Crystal	Symmetry	Functional	Result
SrFe2As2	I4/mmm, no. 139	r²SCAN	solar energy absorption of an opaque layer 55 %; daylight transmission at 10 nm thickness 28 %; average interband ε₂ between 800 and 2500 nm 9.7
La2PdP2	P63/mmc, no. 194	r²SCAN	solar energy absorption of an opaque layer 61 %; daylight transmission at 10 nm thickness 39 %; hyperbolic bandwidth 0.07 eV; average interband ε₂ between 800 and 2500 nm 6.5